[r2SCAN meta-GGA] ZnCr2Se2S2 [F-43m]: cell volume V = 1079 Å³, number of formula units Z = 8
[BEEF-vdW] Zn3AgSc3Si2 [P-62m]: cell volume V (Z = 1) = 156.4 Å³, volume per atom = 17.37 Å³
[r2SCAN meta-GGA] RuSrPH [P4/nmm]: cell volume V = 137.8 Å³, number of atoms in the cell = 8
[DFT (PBEsol)] V2NbAs [Ama2]: cell volume V (16 atoms) = 225.0 Å³